Task: estimate the DFT (LDA) result for Al2ZnSeS3 [Cm].
Answer: volume of the conventional unit cell (14 atoms) 284.3 Å³

Task: estimate the DFT (PBEsol) result for AuPF6 [Fm-3m].
Answer: volume of the conventional unit cell 562.2 Å³ and number of formula units Z 4

Q: What does MEAM (force field) give for Pt2Mo [Immm]?
A: The volume of the conventional unit cell (6 atoms) is 89.28 Å³ and the volume per atom is 14.88 Å³.

Q: What does DFT (r2SCAN) give for rock-salt barium selenide?
A: The volume of the conventional unit cell (Z = 4) is 293.4 Å³ and the volume per atom is 36.67 Å³.

Q: What does r2SCAN+rVV10 give for Ir2SrSi2 [I4/mmm]?
A: The volume of the conventional unit cell is 176.0 Å³ and the number of atoms in the cell is 10.

Task: estimate the PET-OMAD-S (machine-learned potential) result for B20 ruthenium monosilicide.
Answer: volume of the conventional unit cell 103.0 Å³ and number of formula units Z 4

Q: What does HSEsol give for SnCuAs [P6_3mc]?
A: The volume of the conventional unit cell is 130.6 Å³, the number of atoms in the cell is 6 and the volume per atom is 21.77 Å³.

Q: What does LDA+SOC give for MgPdZn2 [P4/mmm]?
A: The volume of the conventional unit cell (Z = 1) is 56.89 Å³.

Task: estimate the GFN1-xTB (tight binding) result for palladium [Fm-3m].
Answer: volume of the conventional unit cell (4 atoms) 63.32 Å³

Task: estimate the DFT (r2SCAN) result for WCaSr2O6 [P2_1/c].
Answer: volume of the conventional unit cell 277.2 Å³ and number of formula units Z 2

Task: estimate the DFT (PBEsol) result for Hg2CdTe3 [Cmc2_1].
Answer: volume of the conventional unit cell 826.0 Å³, number of formula units Z 4 and volume per atom 34.41 Å³

Task: estimate the PET-OMat-S (machine-learned potential) result for Mn3Cu3AsP2 [P-62m] (remark: not the ground state).
Answer: volume of the conventional unit cell (9 atoms) 119.3 Å³